Simulation summary

Formula	Space group	Case	Method	Remark	Result
Ag2 Ga2 Se1 Te3	C2	terbium substituting for silver, in the growth that favours it most	r2SCAN+rVV10 with HSE06 band edges	further charges may be stable	formation energy with Fermi level at valence band top (charge +2) 1.47 eV; formation energy with Fermi level at valence band top (charge +1) 2.45 eV; formation energy with Fermi level at valence band top (charge 0) 3.39 eV
orthorhombic Cu2HgS2Se2Sn	Fmm2	-	r2SCAN + SOC	The undoped crystal's own electrons and holes change the coefficient by 10 μV/K or more up to 10¹⁹ per cm³ at 300 K, up to 10²⁰ at 600 K and up to 10²⁰ at 900 K, and the second set's often at heavier doping and lower temperature too. Those values, of which some even have their sign reversed, hang on the gap, and on giving electrons and holes the same relaxation time. r2SCAN usually makes a gap too narrow. HSE06 gives these bands a gap of 0.54 eV	undoped Seebeck coefficient (a, 300 K) -67 μV/K; undoped Seebeck coefficient (a, 600 K) -41 μV/K; undoped Seebeck coefficient (a, 900 K) -48 μV/K; undoped Seebeck coefficient (b, 300 K) -115 μV/K; undoped Seebeck coefficient (b, 600 K) -70 μV/K; undoped Seebeck coefficient (b, 900 K) -66 μV/K